Calculated properties

According to r²SCAN+U and HSE06, Al4Mn13Sb2Si2O28 (space group C2/m) has a vibrational frequency with the highest IR intensity of 821 cm-1, a maximum IR mode intensity of 1833 km/mol, a sum of IR intensities of 31024 km/mol and an ωLO,max of 971 cm-1.